{"formula": "yttrium scandium indium nitride (YSc₃In₂N₆)", "sg": "P3m1", "xc": "HSE", "unit cell volume (12 atoms) [Å³]": 146.6, "volume per atom [Å³]": 12.22}
{"formula": "fluorite-type SnO₂", "xc": "DFT-LDA", "unit cell volume (12 atoms) [Å³]": 128.7, "volume per atom [Å³]": 10.73}
{"formula": "B1 CsH", "xc": "GGA-PBEsol", "unit cell volume [Å³]": 243.7, "number of formula units Z": 4}
{"formula": "RbCa₇W₇ReO₃₂", "sg": "P4̄", "xc": "r2SCANh", "unit cell volume (Z = 1) [Å³]": 646.1, "volume per atom [Å³]": 13.46}